First-principles data

Formula & Symmetry & Method & Unit cell volume (hexagonal axes, 30 atoms) [Å³] & Volume per atom [Å³] \\
\hline
ordered Cd$_{0.2}$Zn$_{0.8}$S & R3m, rhombohedral & PET-OMAD-S (machine-learned potential) & 607.7 & 20.26 \\